crystal  symmetry  case  method  result
Sr$_2$AuSi  P2$_1$/m  -  r²SCAN  formation energy -0.62 eV atom⁻¹
Sr2YAg5S6  C2/m  interstitial H, in the growth that favours it most  r2SCAN with HSE06 band edges  formation energy at the VBM for charge state +1 0.29 eV; formation energy at the VBM for charge state 0 2.08 eV; formation energy at the VBM for charge state -1 3.34 eV
C14H15NO2S2  P21  -  r2SCAN+rVV10 shifted to the HSE06 gap  n(0) 1.75; high-frequency dielectric constant ε$_∞$ 3.08; n(589 nm) 1.79; long-wavelength Δn 0.217; refractive-index anisotropy at 589 nm 0.242; constringence 27
Zn$_2$NiTa$_2$O$_8$  C2/c  -  r2SCAN+U  distance between the nearest tantalum and oxygen atoms 1.84 Å; distance between the nearest zinc and oxygen atoms 1.94 Å; distance between the nearest nickel and oxygen atoms 2.06 Å
bismuth magnesium titanate (Bi$_2$MgTiO$_6$)  R3  -  r²SCAN  ordinary index of refraction n$_o$ (E ⊥ c) 2.437; n (E ∥ c) 2.329
Ca3Cu6Ga5  Immm  -  r²SCAN  real part of the dielectric function at 633 nm -9.7; absorptive part ε$_2$ of the complex permittivity for 633 nm light 15
GeSe/WSe$_2$ van der Waals heterostructure  -  -  r2SCAN+rVV10 with HSE06 band edges  conduction band offset of the top layer with respect to the bottom layer 0.380 eV
EuAl$_2$Se$_4$  Cccm  -  r2SCAN+rVV10  K/μ 1.56; longitudinal speed of sound 3.84 km s⁻¹; shear wave velocity 2.26 km s⁻¹; average sound speed v$_{avg}$ 2.50 km s⁻¹; Debye temperature θ$_D$ 252 K; minimum phonon thermal conductivity 0.53 W/m·K